Computed values

ZnMg₃O₄ (Pm-3m, no. 221) / Boltzmann equation in r²SCAN / coherence fraction κC/(κP + κC) at 300 K from r2SCAN BTE calculations 3.00 % / κL anisotropy (max/min) at 300 K from the r²SCAN phonon BTE 1.00 / lowest principal lattice thermal conductivity at 300 K from the phonon Boltzmann equation with r2SCAN force constants 23.15 W/(m K) / mean phonon Γ/ω at 300 K (r2SCAN BTE) 1.50 % / orientation-averaged phonon thermal conductivity at 300 K from r²SCAN Boltzmann transport calculations 23.15 W/(m K)
Na2PtSe2 (Cmc21) / Boltzmann equation in r²SCAN+rVV10 / coherence fraction κC/(κP + κC) at 300 K from r2SCAN BTE calculations 6.70 % / κL anisotropy (max/min) at 300 K from the r²SCAN phonon BTE 5.93 / lowest principal lattice thermal conductivity at 300 K from the phonon Boltzmann equation with r2SCAN force constants 0.82 W/(m K) / mean phonon Γ/ω at 300 K (r2SCAN BTE) 3.54 % / direction-averaged lattice thermal conductivity κL at 300 K from dispersion-corrected r2SCAN 2.2 W/(m K)
BeHgSe₂ (I-42d, no. 122) / Boltzmann equation in r²SCAN / coherence fraction κC/(κP + κC) at 300 K from r2SCAN BTE calculations 8.03 % / κL anisotropy (max/min) at 300 K from the r²SCAN phonon BTE 1.14 / lowest principal lattice thermal conductivity at 300 K from the phonon Boltzmann equation with r2SCAN force constants 1.43 W/(m K) / mean phonon Γ/ω at 300 K (r2SCAN BTE) 3.20 % / orientation-averaged phonon thermal conductivity at 300 K from r²SCAN Boltzmann transport calculations 1.56 W/(m K)
AlGaSb₂ (I-42d, no. 122) / Boltzmann equation in r²SCAN+rVV10 / coherence fraction κC/(κP + κC) at 300 K from r2SCAN BTE calculations 0.37 % / κL anisotropy (max/min) at 300 K from the r²SCAN phonon BTE 1.08 / lowest principal lattice thermal conductivity at 300 K from the phonon Boltzmann equation with r2SCAN force constants 39.72 W/(m K) / mean phonon Γ/ω at 300 K (r2SCAN BTE) 0.43 % / orientation-averaged phonon thermal conductivity at 300 K from r²SCAN Boltzmann transport calculations 41.76 W/(m K)
InAlN2 (Pmc21) / Boltzmann equation in r²SCAN / coherence fraction κC/(κP + κC) at 300 K from r2SCAN BTE calculations 0.08 % / κL anisotropy (max/min) at 300 K from the r²SCAN phonon BTE 1.56 / lowest principal lattice thermal conductivity at 300 K from the phonon Boltzmann equation with r2SCAN force constants 62.57 W/(m K) / mean phonon Γ/ω at 300 K (r2SCAN BTE) 0.38 % / mean phonon thermal conductivity at 300 K calculated with the r2SCAN functional 75.29 W/(m K)
ZrSn3O8 (Pmn21) / Boltzmann equation in r²SCAN / coherence fraction κC/(κP + κC) at 300 K from r2SCAN BTE calculations 4.00 % / κL anisotropy (max/min) at 300 K from the r²SCAN phonon BTE 1.57 / lowest principal lattice thermal conductivity at 300 K from the phonon Boltzmann equation with r2SCAN force constants 20.28 W/(m K) / mean phonon Γ/ω at 300 K (r2SCAN BTE) 1.00 % / mean phonon thermal conductivity at 300 K calculated with the r2SCAN functional 24.6 W/(m K)
Hg2SnSiP4 (I-4) / Boltzmann equation in r²SCAN / coherence fraction κC/(κP + κC) at 300 K from r2SCAN BTE calculations 2.91 % / κL anisotropy (max/min) at 300 K from the r²SCAN phonon BTE 1.18 / lowest principal lattice thermal conductivity at 300 K from the phonon Boltzmann equation with r2SCAN force constants 1.73 W/(m K) / mode-averaged phonon linewidth normalized by frequency at 300 K with the r2SCAN meta-GGA 1.4 % / mean phonon thermal conductivity at 300 K calculated with the r2SCAN functional 1.94 W/(m K)
orthorhombic perovskite InLaO₃ / Boltzmann equation in r²SCAN / coherence fraction κC/(κP + κC) at 300 K from r2SCAN BTE calculations 12.31 % / κL anisotropy (max/min) at 300 K from the r²SCAN phonon BTE 1.02 / lowest principal lattice thermal conductivity at 300 K from the phonon Boltzmann equation with r2SCAN force constants 3.87 W/(m K) / mean phonon Γ/ω at 300 K (r2SCAN BTE) 3.36 % / orientation-averaged phonon thermal conductivity at 300 K from r²SCAN Boltzmann transport calculations 3.91 W/(m K) / mean phonon thermal conductivity κph at 300 K and 20 nm grain size calculated with the r2SCAN functional 1.98 W/(m K)
chalcopyrite AgInSe2 (I-42d) / Boltzmann equation in r²SCAN / coherence fraction κC/(κP + κC) at 300 K from r2SCAN BTE calculations 13.07 % / κph anisotropy (most conductive over least conductive direction) at T = 300 K in r2SCAN 1.01 / r2SCAN phonon thermal conductivity κph in the direction of poorest heat conduction at 300 K 0.84 W/(m K) / mode-averaged phonon linewidth normalized by frequency at 300 K with the r2SCAN meta-GGA 6.4 % / orientation-averaged phonon thermal conductivity at 300 K from r²SCAN Boltzmann transport calculations 0.85 W/(m K); vs measured: thermal conductivity = 3 W/(m K) (chalcopyrite, 300 K)
ZnBe3Te4 (P-43m) / Boltzmann equation in r²SCAN+rVV10 / coherence fraction κC/(κP + κC) at 300 K from r2SCAN BTE calculations 1.00 % / κL anisotropy (max/min) at 300 K from the r²SCAN phonon BTE 1.00 / vdW-corrected r2SCAN phonon thermal conductivity κph in the direction of poorest heat conduction at 300 K 26.1 W/(m K) / mean phonon Γ/ω at 300 K (r2SCAN BTE) 0.40 % / orientation-averaged phonon thermal conductivity at 300 K from r²SCAN Boltzmann transport calculations 26.14 W/(m K)
AgNaSb₂ (P2₁2₁2₁, no. 19) / Boltzmann equation in r²SCAN / coherence fraction κC/(κP + κC) at 300 K from r2SCAN BTE calculations 20.79 % / κL anisotropy (max/min) at 300 K from the r²SCAN phonon BTE 1.28 / lowest principal lattice thermal conductivity at 300 K from the phonon Boltzmann equation with r2SCAN force constants 0.55 W/(m K) / mean phonon Γ/ω at 300 K (r2SCAN BTE) 5.42 % / orientation-averaged phonon thermal conductivity at 300 K from r²SCAN Boltzmann transport calculations 0.65 W/(m K)
RbAs (P2₁2₁2₁, no. 19) / Boltzmann equation in r²SCAN / coherence fraction κC/(κP + κC) at 300 K from r2SCAN BTE calculations 20.79 % / κL anisotropy (max/min) at 300 K from the r²SCAN phonon BTE 1.95 / lowest principal lattice thermal conductivity at 300 K from the phonon Boltzmann equation with r2SCAN force constants 0.39 W/(m K) / mean phonon Γ/ω at 300 K (r2SCAN BTE) 3.77 % / orientation-averaged phonon thermal conductivity at 300 K from r²SCAN Boltzmann transport calculations 0.52 W/(m K)